[DFT-PBEsol] rhombohedral LaKS2 (R-3m), +4.5% biaxial strain in the (0001) plane (remark: without LO-TO splitting): highest-frequency Γ mode without LO–TO splitting = 220 cm^-1
[r2SCAN with independent particles and HSE06's gap, at long wavelengths] monoclinic SrTiP2O8 (C2/c): independent-particle birefringence Δn in the long-wavelength limit = 0.066, static refractive index in the independent-particle approximation = 1.78
[r2SCAN+U+rVV10] orthorhombic CoLuO3 (Pnma) (remark: the magnetic order is undecided): largest local moment = 1.89 μ_B, μ_0M = 0.00 T, energy gain of the FM state over the most stable alternative spin configuration = -2 meV per magnetic atom
[DFT-r2SCAN] trigonal Ni12H (P-3m1): atomic volume = 9.9 Å³ per atom
[r2SCAN+U] LiCrMo2O8 (P2): enthalpy of formation = -2.03 eV/atom
[r2SCAN+rVV10] orthorhombic TiBa2S4 (Pnma): theoretical density = 3.92 g/cc, E_hull (compound itself excluded from the hull) = -5 meV/atom, cohesive energy (E_coh) = 5.24 eV/atom
[PET-OMat-S (machine-learned potential)] tetragonal Al2AsSb (P-4m2), -0.75% biaxial strain in the (001) plane: atomic volume = 26.6 Å³ per atom
[r2SCAN+U] rhombohedral RuFeRa2O6 (R3m): largest local moment = 3.90 μ_B, μ_0M = 0.00 T, energy gain of the FM state over the most stable alternative spin configuration = -61 meV per magnetic atom
[LAK] trigonal SnMgN2(11-20) surface (P3m1), 3.4 Å film (remark: doubtful: it includes the strain energy of another functional's geometry): surface energy per unit area = 1.30 J/m2
[PBEsol+SOC] trigonal MgGeN2 (P3m1) (remark: doubtful: it includes the strain energy of another functional's geometry): enthalpy of formation = -0.47 eV/atom
[r2SCAN+rVV10] orthorhombic PtZr (Pmma): computed VBM–CBM gap = 0.00 eV [expt.: PtZr (A3): band gap 0 eV (a metal, no gap)]
[r2SCAN+rVV10] triclinic BaBeO4H4 (P-1): shear modulus = 15 GPa, Young modulus = 40 GPa